Calculated properties

As2Ga3InSb2 [Pm] | HSE06 | unit cell volume: 217.2 Å³ | number of atoms in the cell: 8
InNO4Sr [P21/c] | r2SCAN | unit cell volume (28 atoms): 388.9 Å³